| formula | space group | method | result |
|---|---|---|---|
| V5Mn4P4 | I4/m | r2SCAN | states at the Fermi level per eV per atom of its element (V 3d) 1.03; states at the Fermi level per eV per atom of its element (Mn 3d) 0.74; states at the Fermi level per eV per atom of its element (P 3p) 0.065 |
| Hf2FeCo3 | R-3m | r2SCAN | states at the Fermi level per eV per atom of its element (Hf 5d) 0.53; states at the Fermi level per eV per atom of its element (Fe 3d) 0.40; states at the Fermi level per eV per atom of its element (Co 3d) 0.59 |
| La4CoGa | C2/c | r2SCAN | states at the Fermi level per eV per atom of its element (La 5d) 0.82; states at the Fermi level per eV per atom of its element (La 4f) 0.087; states at the Fermi level per eV per atom of its element (Co 3d) 0.61; states at the Fermi level per eV per atom of its element (Ga 4s) 0.038; states at the Fermi level per eV per atom of its element (Ga 4p) 0.47 |
| Nb3S | I-42m | r2SCAN | states at the Fermi level per eV per atom of its element (Nb 4d) 0.59; states at the Fermi level per eV per atom of its element (S 3p) 0.047 |
| VFeNiRu | Pmmm | r2SCAN | states at the Fermi level per eV per atom of its element (V 3d) 0.67; states at the Fermi level per eV per atom of its element (Fe 3d) 0.69; states at the Fermi level per eV per atom of its element (Ni 3d) 0.49; states at the Fermi level per eV per atom of its element (Ru 4d) 0.54 |
| Fe2CoPd5 | Pbam | r2SCAN | states at the Fermi level per eV per atom of its element (Fe 3d) 0.50; states at the Fermi level per eV per atom of its element (Co 3d) 0.57; states at the Fermi level per eV per atom of its element (Pd 4d) 0.26 |
| CaYPt2 | Amm2 | r2SCAN | states at the Fermi level per eV per atom of its element (Ca 3d) 0.23; states at the Fermi level per eV per atom of its element (Y 4d) 0.57; states at the Fermi level per eV per atom of its element (Pt 5d) 0.11 |
| AgTi2Se4 | P2/m | r2SCAN | states at the Fermi level per eV per atom of its element (Ag 4d) 0.044; states at the Fermi level per eV per atom of its element (Ti 3d) 1.41; states at the Fermi level per eV per atom of its element (Se 4p) 0.11 |
| LaIr2SnSb | P4/nmm | r2SCAN | states at the Fermi level per eV per atom of its element (Sb 5p) 0.28 |
| Mg4RhPd | P4/mmm | r2SCAN | states at the Fermi level per eV per atom of its element (Rh 4d) 0.28; states at the Fermi level per eV per atom of its element (Pd 4d) 0.16 |
| YMg2Zn4 | Immm | r2SCAN | states at the Fermi level per eV per atom of its element (Y 4d) 1.16; states at the Fermi level per eV per atom of its element (Zn 3d) 0.009 |
| Cs2KAg2F7 | I4/mmm | r2SCAN | states at the Fermi level per eV per atom of its element (Ag 4d) 0.72; states at the Fermi level per eV per atom of its element (F 2p) 0.16 |
| Eu2MgReO6 | P21/c | r2SCAN | states at the Fermi level per eV per atom of its element (Eu 5d) 0.054; states at the Fermi level per eV per atom of its element (Eu 4f) 2.43; states at the Fermi level per eV per atom of its element (Re 5d) 1.13; states at the Fermi level per eV per atom of its element (O 2p) 0.15 |
| Y2In3Si | Pmm2 | r2SCAN | states at the Fermi level per eV per atom of its element (Y 4d) 0.63; states at the Fermi level per eV per atom of its element (In 5s) 0.052; states at the Fermi level per eV per atom of its element (In 5p) 0.20; states at the Fermi level per eV per atom of its element (Si 3p) 0.14 |
| ordered Hf0.75Zr0.25Co | R-3m | r2SCAN | states at the Fermi level per eV per atom of its element (Hf 5d) 0.46; states at the Fermi level per eV per atom of its element (Zr 4d) 0.55; states at the Fermi level per eV per atom of its element (Co 3d) 0.15 |
| Ba2IrGaN | P4/mmm | r²SCAN+rVV10 | states at the Fermi level per eV per atom of its element (Ba 5d) 0.31; states at the Fermi level per eV per atom of its element (Ir 5d) 0.44; states at the Fermi level per eV per atom of its element (Ga 4s) 0.051; states at the Fermi level per eV per atom of its element (Ga 4p) 0.79; states at the Fermi level per eV per atom of its element (N 2p) 0.19 |
| Sr2Pd3PtGe4 | P-4m2 | r2SCAN | states at the Fermi level per eV per atom of its element (Sr 4d) 0.38; states at the Fermi level per eV per atom of its element (Pd 4d) 0.26; states at the Fermi level per eV per atom of its element (Pt 5d) 0.41; states at the Fermi level per eV per atom of its element (Ge 4s) 0.048; states at the Fermi level per eV per atom of its element (Ge 4p) 0.48 |
| Ba2Ag3In4Sn | P-4m2 | r2SCAN | states at the Fermi level per eV per atom of its element (Ba 5d) 0.60; states at the Fermi level per eV per atom of its element (Ag 4d) 0.060; states at the Fermi level per eV per atom of its element (In 5s) 0.052; states at the Fermi level per eV per atom of its element (In 5p) 0.58; states at the Fermi level per eV per atom of its element (Sn 5s) 0.053; states at the Fermi level per eV per atom of its element (Sn 5p) 0.28 |
| HfCr2 | Fd-3m | r2SCAN | states at the Fermi level per eV per atom of its element (Hf 5d) 0.40; states at the Fermi level per eV per atom of its element (Cr 3d) 0.36 |
| Ca3AuSi3 | C2/m | r2SCAN | states at the Fermi level per eV per atom of its element (Ca 3d) 0.19; states at the Fermi level per eV per atom of its element (Au 5d) 0.071; states at the Fermi level per eV per atom of its element (Si 3p) 0.24 |
| Fe3Ni12Si | P4/mmm | r2SCAN | states at the Fermi level per eV per atom of its element (Fe 3d) 0.22; states at the Fermi level per eV per atom of its element (Ni 3d) 0.66; states at the Fermi level per eV per atom of its element (Si 3p) 0.21 |
| IrSnAs | P21/c | r2SCAN | states at the Fermi level per eV per atom of its element (Ir 5d) 0.33; states at the Fermi level per eV per atom of its element (Sn 5s) 0.027; states at the Fermi level per eV per atom of its element (Sn 5p) 0.34; states at the Fermi level per eV per atom of its element (As 4s) 0.024; states at the Fermi level per eV per atom of its element (As 4p) 0.36 |
| Ba2Rh2Cu | Immm | r2SCAN | states at the Fermi level per eV per atom of its element (Ba 5d) 0.42; states at the Fermi level per eV per atom of its element (Rh 4d) 0.84; states at the Fermi level per eV per atom of its element (Cu 3d) 0.40 |
| Nb2FeSi3 | P63/mmc | r2SCAN | states at the Fermi level per eV per atom of its element (Nb 4d) 0.49; states at the Fermi level per eV per atom of its element (Fe 3d) 0.70; states at the Fermi level per eV per atom of its element (Si 3p) 0.066 |